First-principles data

When the calcium rhodium oxide CaRh2O4 (Pnma) is calculated with r2SCAN, harmonic, the ratio of the lowest phonon gap's upper edge to its lower (1 if there is no gap) by r2SCAN is 1.15, the zero-point energy by r2SCAN is 70.0 meV per atom and the vibrational entropy at 298 K by r2SCAN is 116.9 J/(mol K).
When trüstedtite (trinickel tetraselenide) (Ni3Se4) ((001) plane strained biaxially by +1.5%, remaining dimensions unchanged) is calculated with PBEsol+DMFT, the electronic heat capacity coefficient γ is 15.855 mJ/(mol K²).